{"compound": "TiMo3BeB", "space_group": "Aem2, #39", "method": "r²SCAN", "conventional cell volume (Z = 4) [Å³]": 301.7}